{"compound": "Ga₃AlN₃As", "space_group": "Pm", "system": "-2.4% biaxial strain in the (001) plane", "method": "r²SCAN", "maximum distance from As to its first-shell neighbors [Å]": 2.322, "out-of-plane strain ε_⊥ for the (001) orientation [%]": 1.966}